Computed values

C6H10CoN2O8 (space group C2/c) by r2SCAN+U+rVV10 => electron effective mass along b 2.2 m_0, electron mass 9° off the [101] direction 2.6 m_0, electron mass 13° off the [10−1] direction 9.2 m_0
C7H5N4Tl (space group C2/c) by r2SCAN+rVV10 => electron effective mass along b 2.1 m_0, me* along c 5.7 m_0
C20H20N10NiO2S4 (space group P-1) by r2SCAN+rVV10 => electron m* at 13° relative to the a axis 4.6 m_0, electron mass 18° off the [111] direction 10 m_0, electron mass 15° off the [01−1] direction 20 m_0
Rb3LaSm2Te6 (space group C2/m) by r2SCAN+rVV10 => electron effective mass along b 0.46 m_0, electron effective mass along a 0.47 m_0, out-of-plane (⊥ ab) electron effective mass m* 0.71 m_0